{"formula": "Rh₂IrTe₆", "sg": "C2/m", "xc": "r2SCAN", "unit cell volume [Å³]": 434.3, "number of atoms in the cell": 18, "volume per atom [Å³]": 24.13}
{"formula": "Tm₂FeCo₃Ge₄", "sg": "P-4m2", "xc": "PBE", "cell volume [Å³]": 156.4, "number of formula units Z": 1, "volume per atom [Å³]": 15.64}